Simulation summary

At the r2SCAN level, U$_{2}$In$_{3}$Sn$_{3}$ (#47) shows a unit-cell volume of 202.1 Å³ and a number of atoms in the cell of 8.

At the r2SCAN level, Y2Ir3PtAl4 (P-4m2) shows a unit-cell volume (Z = 1) of 178.5 Å³ and a volume per atom of 17.85 Å³.

At the WC level, C15 TiCo$_{2}$ shows a unit-cell volume (24 atoms) of 283.4 Å³.

At the PET-OMat-S (machine-learned potential) level, La$_{6}$ZnIn$_{5}$ (#65) shows a unit-cell volume (Z = 2) of 731.4 Å³.